DFT results

Within r²SCAN, CdPt(PO4)2 (#12) is found to have a me* of 2.10 m_e.
Within r2SCAN+rVV10, K2TlNpCl6 (#14) is found to have a net spin moment of 0.40 μB/atom.
Li2MnCrSe4 (#10) was studied in r²SCAN, where its site-resolved magnetic moment (Mn) equals 3.99 Bohr magnetons and its site-resolved magnetic moment (Cr) equals 2.93 Bohr magnetons.
Ca2Ir2GaSi (#99) was studied in r²SCAN (remark: metallic, and in good metals electrons carry most of the heat), where its carrier thermal conductivity at 300 K according to the Wiedemann–Franz law equals 21 W m⁻¹ K⁻¹, its ratio of bulk modulus to shear modulus equals 1.46, its longitudinal sound velocity equals 4.38 km/s, its S-wave velocity VS equals 2.62 km/s, its mean sound speed equals 2.90 km/s, its T_Debye equals 316 K and its κL,min equals 0.72 W m⁻¹ K⁻¹.
The (Zn_In + F_i) complex in c-In2O3 was studied in PBE0 (remark: Zn_In–F_i(+1) can rearrange into a lower defect; Zn_In–F_i can rearrange into a lower defect; the host may rearrange around Zn_In(+1); F_i can rearrange into a lower defect), where its association energy (positive if bound) for Zn_In^+ + F_i^0 -> (Zn_In–F_i)^+ equals 0.26 eV.
Zr2Co2Li (#71) was studied in r²SCAN, where its reflectivity at 589 nm equals 54.66 %, its RI at 589 nm equals 3.266, its extinction coefficient at 589 nm equals 3.257, its RI at 193 nm equals 0.867 and its extinction coefficient at 193 nm equals 2.256.
Within r²SCAN, Hf2VAl3 (#194) is found to have a real part of the relative permittivity at 633 nm of 1.5 and an ε2 at 633 nm of 23.
The Vac_O^0 defect (next to 1 Mo and 1 V) in VNbMo2O10 (#99) (28-atom supercell, referenced to the pure elements) was studied in GGA-PBEsol (remark: doubtful), where its defect formation energy equals 3.07 eV.
Bi2AmO4I (#123) was studied in r²SCAN, where its me* (∥ ab) equals 0.19 m_e and its me* along c equals 0.53 m_e.
AgVWO6 (#163) was studied in r²SCAN, where its me* equals 2.40 m_e.
VGa (Cmcm) was studied in HSE, where its lowest optical-branch frequency at the BZ center (negative for an imaginary mode) equals -94.17 cm⁻¹.
amorphous cobalt-nickel-hafnium (59 at.% Co, 22 at.% Ni and 19 at.% Hf) was studied in r²SCAN (remark: a learned potential made the glass), where its density (d) equals 10.710 g/cc and its per-atom formation energy equals -0.096 eV/atom.
Within r²SCAN, YBiSn2O7 (#74) is found to have a Sn 5s electron count per atom (filled states) of 0.6, an occupied Sn 5s band center relative to the valence band maximum of -6.41 eV, a Sn 5p electron count per atom (filled states) of 0.9, an occupied Sn 5p band center relative to the valence band maximum of -3.90 eV, an O 2p electron count per atom (filled states) of 5.0 and an occupied O 2p band center relative to the valence band maximum of -2.41 eV.
ZrW2S5Se (Cm) was studied in rVV10, where its lowest optical-branch frequency at the BZ center (negative for an imaginary mode) equals 51.50 cm⁻¹.
Within r²SCAN, RbInSnF6 (#149) is found to have a me* (∥ ab) of 1.2 m_e and a me* along c of 0.98 m_e.
Within r²SCAN, Y2TiPd3Ga4 (P-4m2) is found to have a 11 component of the elastic stiffness tensor in Voigt notation of 120 GPa, a 12 component of the elastic stiffness tensor in Voigt notation of 102 GPa, a 13 component of the elastic stiffness tensor in Voigt notation of 107 GPa, a 33 component of the elastic stiffness tensor in Voigt notation of 144 GPa, a 44 component of the elastic stiffness tensor in Voigt notation of 37.4 GPa and a 66 component of the elastic stiffness tensor in Voigt notation of 36.6 GPa.